formula & symmetry & system & method & min. optical phonon freq. at Γ (imag. as negative) [cm⁻¹] \\
\hline
Hf$_{2}$TaSe$_{3}$Te$_{3}$ & P3m1, No. 156 & -4.5% biaxial strain in the (0001) plane, other dimensions held & r2SCAN+D3(BJ) & 21.52 \\